First-principles data

Q: What does r2SCAN+rVV10 give for a-Si0.36Al0.35Hf0.29O1.825 (remark: a learned potential made the glass)?
A: The cv (harmonic, 500 K) is 0.582 J/(g K) and the cv (harmonic, 600 K) is 0.613 J/(g K).

Q: What does r2SCAN+rVV10 give for amorphous In56Zn20Mg19Ga5 oxide (remark: a learned potential made the glass)?
A: The cv (harmonic, 500 K) is 0.492 J/(g K) and the cv (harmonic, 600 K) is 0.506 J/(g K).

Q: What does r2SCAN+rVV10 give for a-Al0.7Si0.3O1.65 (remark: a learned potential made the glass)?
A: The cv (harmonic, 500 K) is 1.00 J/(g K) and the cv (harmonic, 600 K) is 1.06 J/(g K).

Q: What does DFT (r2SCAN) give for Cu12Si9W14Zr65 metallic glass (remark: a learned potential made the glass)?
A: The cv (harmonic, 500 K) is 0.257 J/(g K) and the cv (harmonic, 600 K) is 0.259 J/(g K).